non-crystalline Se42Ge34Ga24 was studied in r2SCAN+rVV10 (remark: a learned potential made the glass; this method failed its lab check; its conductivities tend to be low), where its harmonic Allen-Feldman heat conductivity at 300 K equals 0.258 W/(m K) and its coefficient of thermal diffusivity at 300 K equals 0.165 mm²/s.
Within r2SCAN, Na2Tl2PdO6 (C2/m) is found to have a formation energy relative to the convex hull of 37 meV/atom, a cohesive energy per atom of 3.52 eV per atom, a D_calc of 7.12 g/cm^3 and a formation energy with SOC of -1.006 eV per atom.